Simulation summary

formula	symmetry	method	remark	magnetic moment per formula unit [μB]
KCuHfS3	Cmcm	r2SCAN+rVV10	-	0.00
trigonal MnAg₂Se₂	P3̄m1, no. 164	r2SCAN+rVV10	-	0.00
tetragonal ZnV₄Si₃	I4/mcm, no. 140	DFT (r2SCAN)	-	0.00
trigonal SnO	P31c, no. 159	DFT-PBE	-	0.00
C14 Laves phase NbFe2	P63/mmc	HSE06+D3	-	4.94
hexagonal ReTiS₂Se₂	P6̄m2, no. 187	PBE+D3(BJ)	another spin order may be lower	0.76
cubic GaCuZr	F4̄3m, no. 216	DFT (r2SCAN)	-	0.00
monoclinic BiBaAs₂	C2/m, no. 12	r2SCAN+rVV10	-	0.00
monoclinic KCN₄	C2/m, no. 12	HSE06+D3	-	0.00
Sr2HfZrO6	Fm-3m	hybrid DFT (HSE06)	-	0.00
cubic PtCo₂Ge	Fm3̄m, no. 225	DFT (r2SCAN)	another spin order may be lower	3.34
tetragonal FeMnNb₂	P4/mmm, no. 123	LAK	another spin order may be lower	1.93
orthorhombic BiGeTe₃	Cmc2₁, no. 36	optB86b-vdW	-	0.00
HfTaFe6	P-6m2	DFT (r2SCAN)	-	12.47
monoclinic V₂O₁₁S₂	C2/c, no. 15	r2SCAN+rVV10	-	0.00
monoclinic Pb₃P₂O₈	C2/m, no. 12	r2SCAN+rVV10	-	0.00
tetragonal Al₃NiFe₂	P4/mmm, no. 123	HLE17	another spin order may be lower	3.57
tetragonal Co₄La₃Si₄Cl	I4̄m2, no. 119	DFT (r2SCAN)	-	0.00
orthorhombic ZnCa₂Se₂S	Cmc2₁, no. 36	hybrid DFT (HSE06)	-	0.00
CoTa2O6	P42/mnm	DFT-PBEsol	other calculations of this phase find no net moment	3.00
Ba2Sr6Ni	Fm-3m	DFT (r2SCAN)	-	0.5
tetragonal CuNi₁₂Ge₃	P4/mmm, no. 123	DFT (r2SCAN)	-	3.28
orthorhombic Mn₄LuSi₂	Cmmm, no. 65	DFT (r2SCAN)	-	0.00
TlCrOF2	P4/mmm	DFT (r2SCAN)	-	0.00